{"formula": "AuFeY2", "sg": "P4/mmm", "xc": "HSE06", "remark": "doubtful; other calculations of this phase find no net moment", "magnetic moment [μB per formula unit]": 2.14}
{"formula": "AgYbGe", "sg": "P-62m", "xc": "HSE06", "magnetic moment [μB per formula unit]": 0.00}
{"formula": "AlMn3As3", "sg": "I-4m2", "xc": "r2SCAN+rVV10", "remark": "the magnetic order is undecided", "magnetic moment [μB per formula unit]": 1.27}
{"formula": "MoCs2F5", "sg": "P4/mmm", "xc": "r2SCAN+D3(BJ)-ATM", "remark": "not the ground state", "magnetic moment [μB per formula unit]": 3.00}
{"formula": "Th2LaH6", "sg": "I4/mmm", "xc": "r²SCAN", "magnetic moment [μB per formula unit]": 0.00}
{"formula": "BaCrSeS", "sg": "P21/m", "xc": "PBE", "magnetic moment [μB per formula unit]": 0.00}
{"formula": "Nb2FeBa3O9", "sg": "P-3m1", "xc": "r2SCAN+rVV10", "remark": "other calculations of this phase find no net moment", "magnetic moment [μB per formula unit]": 4.00}
{"formula": "PtSnVSe6", "sg": "P3m1", "xc": "r²SCAN", "remark": "another spin order may be lower", "magnetic moment [μB per formula unit]": 1.25}
{"formula": "TiFe3Na3O8", "sg": "P2/m", "xc": "PBE+U", "remark": "other calculations of this phase find no net moment", "magnetic moment [μB per formula unit]": 5.00}
{"formula": "Tc2Ca", "sg": "P63/mmc", "xc": "r²SCAN", "magnetic moment [μB per formula unit]": 0.00}
{"formula": "CeAsS", "sg": "P4/nmm", "xc": "PBEsol", "remark": "the magnetic order is undecided", "magnetic moment [μB per formula unit]": 0.00}
{"formula": "VTiSi", "sg": "F-43m", "xc": "r²SCAN", "remark": "another spin order may be lower", "magnetic moment [μB per formula unit]": 4.25}